{"formula": "LiSr2SiO4F", "sg": "P21/m", "xc": "r2SCANh", "computed maximum gap around the Fermi energy [eV]": 6.709, "computed ε(lowest unoccupied) − ε(highest occupied) [eV]": 6.709}
{"formula": "Hg2SnGeAs4", "sg": "I-4, No. 82", "xc": "SevenNet-0 (machine-learned potential)", "remark": "without LO-TO splitting", "highest Γ-point phonon frequency [cm^-1]": 205}
{"formula": "ScRhFeCd", "sg": "I-4m2", "xc": "optB86b-vdW", "magnetization M [Bohr magnetons per atom]": 0.42}
{"formula": "Cs6Rb8Si4Te3F24", "sg": "R-3m, No. 166", "xc": "HSE06", "computed VBM–CBM gap [eV]": 3.11}